Calculated properties

Crystal	Symmetry	Functional	Result
Al<sub>2</sub>CoF<sub>9</sub>	Cmcm	PBE+U	volume of the unit cell 645.1 Å³; number of formula units Z 4
PdRb<sub>2</sub>C<sub>2</sub>	P-3m1	PBE	volume of the unit cell (5 atoms) 136.5 Å³; volume per atom 27.30 Å³
Ga<sub>3</sub>AlSb<sub>4</sub>	P-43m	PBE	volume of the unit cell 239.5 Å³; number of formula units Z 1
PdTa	R-3m	r2SCAN	volume of the unit cell (hexagonal axes, Z = 3) 97.94 Å³
Cs<sub>4</sub>H<sub>4</sub>TeS<sub>3</sub>	Cm	r2SCAN	volume of the unit cell (24 atoms) 717.7 Å³
BaPt2O5	Fmmm	r2SCAN	volume of the unit cell (Z = 8) 964.5 Å³; volume per atom 15.07 Å³
CeLaO<sub>2</sub>	P-4m2	r2SCAN	volume of the unit cell (Z = 1) 86.28 Å³
Ga2Al3As5	I-4m2	LDA	volume of the unit cell (20 atoms) 445.6 Å³
Sn<sub>3</sub>Te<sub>2</sub>Se	R32	HSE06	volume of the unit cell (hexagonal axes, 18 atoms) 542.4 Å³
HfCuTlTe<sub>3</sub>	Pnma	r2SCAN+rVV10	volume of the unit cell (24 atoms) 668.6 Å³
NdScO3	Pnma	r2SCAN	volume of the unit cell (20 atoms) 259.4 Å³
Bi<sub>2</sub>OS<sub>2</sub>	Ibam	PET-OMAD-S+D3(BJ) (machine-learned potential)	volume of the unit cell (20 atoms) 408.0 Å³
SnOsNbLi	F-43m	PBEsol	volume of the unit cell 249.5 Å³; number of atoms in the cell 16; volume per atom 15.59 Å³
K<sub>8</sub>I<sub>3</sub>Br<sub>4</sub>Cl	R-3m	r2SCAN+rVV10	volume of the unit cell (hexagonal axes, 48 atoms) 1796 Å³
ScCoC2	Amm2	MACE-MPA-0 (machine-learned potential)	volume of the unit cell 84.18 Å³; number of atoms in the cell 8
SnCaSe<sub>2</sub>	R-3m	r2SCAN	volume of the unit cell (hexagonal axes, Z = 3) 325.4 Å³
PtCoMn<sub>2</sub>	P4/mmm	optB86b-vdW	volume of the unit cell (4 atoms) 47.47 Å³
Li<sub>4</sub>Cl<sub>3</sub>F	Pm-3m	PET-OMAD-S (machine-learned potential)	volume of the unit cell (Z = 1) 116.5 Å³
Pd<sub>5</sub>NiCo<sub>6</sub>Fe<sub>4</sub>	P-1	PBEsol	volume of the unit cell 193.8 Å³; number of atoms in the cell 16
Pd<sub>15</sub>Th<sub>4</sub>Ca	P4/mmm	r2SCAN	volume of the unit cell 363.0 Å³; number of formula units Z 1
Sn<sub>3</sub>TiS<sub>5</sub>Se<sub>3</sub>	Pm	MACE-MPA-0+D3(BJ) (machine-learned potential)	volume of the unit cell (12 atoms) 266.2 Å³; volume per atom 22.18 Å³
Ni<sub>2</sub>MnMg	Fm-3m	PBE	volume of the unit cell (16 atoms) 208.2 Å³
MoRu3Al2	Cmmm	HSE06	volume of the unit cell 163.8 Å³; number of formula units Z 2
NiHfGe	Pnma	r2SCAN	volume of the unit cell (12 atoms) 180.9 Å³; volume per atom 15.07 Å³